Within r2SCAN, PbAlTeO6 [P-31c] is found to have an average Bader charge of Pb of 1.82 e, an average Bader charge of Al of 2.59 e, an average Bader charge of Te of 3.43 e and an average Bader charge of O of -1.31 e.
Within r2SCAN, ScHf3Ir4 [Pmmm] is found to have an average Bader charge of Sc of 1.62 e, an average Bader charge of Hf of 1.76 e and an average Bader charge of Ir of -1.72 e.
Within r2SCAN, β-SiB3 is found to have an average Bader charge of Si of 1.09 e and an average Bader charge of B of -0.36 e.
Within r2SCAN, monoclinic C6 Nb1 Sc3 Ta2 [C2/m, #12] is found to have an average Bader charge of Sc of 1.73 e, an average Bader charge of Ta of 2.10 e, an average Bader charge of Nb of 1.96 e and an average Bader charge of C of -1.89 e.
monoclinic C2H3AgN4 [C2/c, #15] was studied in r²SCAN+rVV10, where its average Bader charge of Ag equals 0.62 e, its average Bader charge of C equals 0.52 e, its average Bader charge of N equals -0.46 e and its average Bader charge of H equals 0.06 e.
Within r²SCAN+rVV10, orthorhombic Ag1 Ce1 Rb1 S3 [Cmcm, #63] is found to have an average Bader charge of Rb of 0.83 e, an average Bader charge of Ag of 0.29 e, an average Bader charge of Ce of 1.93 e and an average Bader charge of S of -1.02 e.
orthorhombic Sc2 Se4 Y1 [Cmcm, #63] was studied in r2SCAN, where its average Bader charge of Y equals 1.94 e, its average Bader charge of Sc equals 1.72 e and its average Bader charge of Se equals -1.34 e.
tetragonal Ba1 Cu2 Ga2 [I4/mmm, #139] was studied in r2SCAN, where its average Bader charge of Ba equals 1.28 e, its average Bader charge of Cu equals -0.38 e and its average Bader charge of Ga equals -0.26 e.
orthorhombic Au1 Ca1 O6 Pt2 [Cmmm, #65] was studied in r2SCAN, where its average Bader charge of Ca equals 1.61 e, its average Bader charge of Pt equals 1.50 e, its average Bader charge of Au equals 1.07 e and its average Bader charge of O equals -0.95 e.
rhombohedral Co1 Cu2 Rh1 Sc4 [R-3m, #166] was studied in r2SCAN, where its average Bader charge of Sc equals 1.49 e, its average Bader charge of Co equals -1.50 e, its average Bader charge of Rh equals -1.98 e and its average Bader charge of Cu equals -1.25 e.
hexagonal Fe1 H6 N1 O6 P2 [P6_3mc, #186] was studied in r²SCAN+U+rVV10, where its average Bader charge of N equals -1.15 e, its average Bader charge of H equals 0.14 e, its average Bader charge of Fe equals 2.08 e, its average Bader charge of P equals 3.67 e and its average Bader charge of O equals -1.52 e.
rhombohedral Br8 Cd1 Li3 Tl3 [R-3m, #166] was studied in r²SCAN+rVV10, where its average Bader charge of Li equals 0.91 e, its average Bader charge of Tl equals 0.67 e, its average Bader charge of Cd equals 1.08 e and its average Bader charge of Br equals -0.73 e.
Within r2SCAN, tetragonal Sb1 Si2 Sr5 [I4/mcm, #140] is found to have an average Bader charge of Sr of 1.27 e, an average Bader charge of Si of -1.92 e and an average Bader charge of Sb of -2.19 e.
Within r2SCAN, orthorhombic Bi1 C2 Y4 [Cmcm, #63] is found to have an average Bader charge of Y of 1.63 e, an average Bader charge of C of -2.32 e and an average Bader charge of Bi of -1.81 e.
Within r2SCAN, tetragonal ordered Hf0.5Zr4.5Zn [P4/mmm, #123] is found to have an average Bader charge of Hf of -0.33 e, an average Bader charge of Zr of 0.34 e and an average Bader charge of Zn of -1.35 e.
Within r2SCAN, TiN [P63/mmc] is found to have an average Bader charge of Ti of 1.81 e and an average Bader charge of N of -1.81 e.